Calculated properties

r²SCAN shifted to the HSE06 gap predicts that rhombohedral Sc<sub>2</sub>Zr<sub>5</sub>O<sub>13</sub> [R3, no. 146] has a refractive index at 589 nm (across c) of 2.16 and a refractive index at 589 nm (along c) of 2.15.